{"compound": "Ni3Cu3Sn2", "space_group": "R-3m", "method": "PBE", "cell volume (hexagonal axes) [Å³]": 329.7, "number of atoms in the cell": 24}
{"compound": "monoclinic Sn2Sb2Se5", "space_group": "Cm, monoclinic", "method": "r2SCAN", "cell volume (Z = 2) [Å³]": 517.1, "volume per atom [Å³]": 28.73}
{"compound": "trigonal Mo2N", "space_group": "P-31m, trigonal", "method": "PBEsol", "cell volume [Å³]": 107.5, "number of formula units Z": 3}
{"compound": "rhombohedral PtAu2CdZn4", "space_group": "R-3m, rhombohedral", "method": "MACE-MPA-0 (machine-learned potential)", "cell volume (hexagonal axes) [Å³]": 390.6, "number of atoms in the cell": 24}
{"compound": "orthorhombic LiAgSnBr4", "space_group": "Imma, orthorhombic", "method": "r²SCAN+rVV10", "cell volume (28 atoms) [Å³]": 802.5}
{"compound": "tetragonal GeSnSSe", "space_group": "P4/mmm, tetragonal", "method": "PBE", "cell volume [Å³]": 95.80, "number of formula units Z": 1}
{"compound": "LaZnAs", "space_group": "P63/mmc", "method": "LDA", "cell volume (Z = 2) [Å³]": 127.1}
{"compound": "cubic Ni6Zn2B", "space_group": "Fm-3m, cubic", "method": "r2SCAN", "cell volume [Å³]": 383.8, "number of atoms in the cell": 36, "volume per atom [Å³]": 10.66}
{"compound": "hexagonal GeSiAs2", "space_group": "P6_3/mmc, hexagonal", "method": "r²SCAN+rVV10", "cell volume [Å³]": 373.4, "number of formula units Z": 4}
{"compound": "MoAlSi", "space_group": "Fdd2", "method": "r2SCAN", "cell volume (Z = 8) [Å³]": 340.3}
{"compound": "InAl3P2Sb2", "space_group": "R3m", "method": "PBEsol", "cell volume (hexagonal axes, 24 atoms) [Å³]": 620.0}
{"compound": "cubic Ba4Ag", "space_group": "Pm-3m, cubic", "method": "PBEsol", "cell volume (5 atoms) [Å³]": 272.9, "volume per atom [Å³]": 54.58}
{"compound": "orthorhombic BiO2", "space_group": "Pmc2_1, orthorhombic", "method": "r2SCAN", "cell volume (24 atoms) [Å³]": 421.2}
{"compound": "monoclinic Ag3OF", "space_group": "P2_1/c, monoclinic", "method": "r2SCAN", "cell volume [Å³]": 300.2, "number of atoms in the cell": 20}
{"compound": "HfZr2SnS8", "space_group": "C2/m", "method": "PBE", "cell volume [Å³]": 578.1, "number of formula units Z": 2}
{"compound": "orthorhombic Tb3O2(SeO3)2Cl", "space_group": "Pnma, orthorhombic", "method": "r2SCAN", "cell volume [Å³]": 875.8, "number of formula units Z": 4}